Simulation summary

We ran r2SCAN+rVV10 on CsAs4O6I (P6/mmm) and found that its atomic volume is 19.5 Å^3/atom. We ran DFT-r2SCAN on BaCa2Zn2Si2 (R-3m) and found that its reflection dip wavelength λ_dip is 730 nm and its dip reflectance is 34 %. We ran r2SCAN+rVV10 on Ba2MgS6U (P2_1/c) and found that its m_e* (DOS) is 37 m0, its effective density of states at the conduction band edge at 300 K is 5.5e+21 cm^-3, its spacing of the two lowest CBs is 0.00 eV, its hole effective mass m_h* is 2.3 m0, its DOS effective mass m*_DOS (holes) is 5.6 m0 and its N_V (300 K) is 3.3e+20 cm^-3. We ran DFT-r2SCAN on Ag4Ba3Mg2 (C2/m) and found that its ⟨V_Bader⟩(Ba) is 31.0 Å3, its ⟨V_Bader⟩(Mg) is 14.3 Å3 and its ⟨V_Bader⟩(Ag) is 38.9 Å3. When BaFe(SO4)2 (P-1) is calculated with r2SCAN+U, the vibrational free energy at 50 K is 88 meV atom⁻¹, the vibrational free energy at 100 K is 85 meV atom⁻¹, the vibrational free energy at 200 K is 75 meV atom⁻¹, the vibrational free energy at 298 K is 57 meV atom⁻¹, the vibrational free energy at 600 K is -28 meV atom⁻¹ and the vibrational free energy at 1000 K is -192 meV atom⁻¹. When Ti2O3(01-12) [R-3c]/ZnSnF6(01-12) [R-3] is calculated with r2SCAN+rVV10 (remark: this method failed a lab check: work of separation), the ideal work of separation (W_sep) is 2.28 J/m². When AgCrO4V (P-1) is calculated with r2SCAN+U, the computed smallest direct gap is 0.83 eV. When the (1 2 1) surface plane of Cu4Ge4Y3 (Immm) is calculated with DFT-r2SCAN (remark: on (121), with the saddle 0.61 eV below the gas), the r2SCAN CO2(g) dissociative chemisorption barrier is 0.00 eV. We ran r2SCAN+rVV10 on Ce6S12Sb (R-3) and found that its density of electronic states at ε_F is 1.09 per eV per atom. We ran DFT-r2SCAN on Ga4InMg3 (Pmma) and found that its ω_p is 7.33 eV, its r.m.s. Fermi speed is 10.3 ×10⁵ m/s, its figure of merit ρ_0λ is 10.1 ×10⁻¹⁶ Ω m², its ħω_p,min is 6.65 eV, its max. plasma freq. is 7.98 eV and its ρλ product along the best axis is 8.99 ×10⁻¹⁶ Ω m². When RuSbZr (P31m) is calculated with DFT (LDA), the N(E) within ~0.2 eV of E_F is 0.496 states/eV per atom. We ran DFT-r2SCAN on the 189Os Mössbauer spectrum of O6OsPtRb (Imma) and found that its Os Mössbauer isomer shift with respect to the ¹⁸⁹Ir source is -1.31 mm/s.